Simulation summary

r2SCAN+rVV10 run on RbTmS2(10-11)/silicon(100) finished: work of separation = 0.944 J/m², shortest distance across = 2.21 Å, interface dipole = -2.41 eV
r2SCAN+rVV10 run on δ-NbN(100)/AlTi4N3(0001) finished: work of separation = 3.76 J/m², shortest distance across = 2.14 Å, contact potential = -1.68 eV
r2SCAN+rVV10 run on LiGa(110)/scandium(III) telluride (001) (remark: this method failed a lab check: work of separation) finished: work of separation = 0.856 J/m²
r2SCAN+rVV10 run on aluminum(110)/Ti8Se3(001) finished: work of separation = 2.39 J/m², shortest distance across = 2.54 Å, contact potential = 0.385 eV